Formula	Space group	Theory	Unit cell volume [Å³]	Number of atoms in the cell
ordered Zr₀.₅Ti₁.₅N	Imma	DFT (r2SCAN)	318.2	24